Computed values

## PtPb (space group P6_3/mmc)
r2SCAN results
density: 14.95 g/cm³
energy above competing phases: -58 meV/atom
cohesive energy: 4.54 eV/atom
states at Fermi level: 0.48 per eV per atom

## Sc5Ir4Si10 (space group P4/mbm)
G₀W₀@r2SCAN results
lifetime of electrons at 2 eV by G0W0: 7.9 fs
inelastic mean free path of electrons at 2 eV by G0W0: 1.3 nm
inelastic mean free path of electrons at 5 eV by G0W0: 0.4 nm
lifetime of holes at 2 eV by G0W0: 7.0 fs
inelastic mean free path of holes at 2 eV by G0W0: 1.9 nm

## DyNiSb (space group F-43m)
r2SCAN results
elastic constant (C11): 211 GPa
elastic constant (C12): 45.8 GPa
elastic constant (C44): 53.1 GPa

## Ge3TeSe2 (space group P2_1/m)
HSE06 + spin-orbit coupling results
undoped Seebeck coefficient (best conducting, 300 K): -486 μV/K
undoped Seebeck coefficient (best conducting, 600 K): -230 μV/K
undoped Seebeck coefficient (best conducting, 900 K): -135 μV/K
undoped Seebeck coefficient (second, 300 K): -170 μV/K
undoped Seebeck coefficient (second, 600 K): -100 μV/K